First-principles data

Co4CuIn3 (P4/mmm, no. 123) | PBEsol | net magnetic moment μ: 0.16 μ_B/atom
Cr2TaTe6 (C2/m, no. 12) | r2SCAN+rVV10 | zz component of the Cr electric-field-gradient tensor in its principal axis system: 1.32 ×10²¹ V/m² | Cr-site field-gradient asymmetry parameter: 0.94 | magnitude of the Cr quadrupole coupling constant: 4.80 MHz | highest Cr NQR frequency: 2.73 MHz | zz component of the Ta electric-field-gradient tensor in its principal axis system: -17.0 ×10²¹ V/m² | Ta-site field-gradient asymmetry parameter: 0.45